r2SCAN run on YMg2Au4Zn in R-3m finished: E_hull = 65 meV per atom, E_coh per atom = 3.44 eV atom⁻¹, DOS at EF = 0.41 per eV per atom, bare Sommerfeld coefficient = 7.68 mJ/(mol K²), D_calc = 10.9 g/cm^3, SOC-corrected formation energy = -0.616 eV atom⁻¹
r2SCAN run on SrLa3Pd8 in P3m1 finished: E_hull = 70 meV per atom, E_coh per atom = 4.61 eV atom⁻¹, DOS at EF = 0.65 per eV per atom, bare Sommerfeld coefficient = 18.5 mJ/(mol K²), D_calc = 9.32 g/cm^3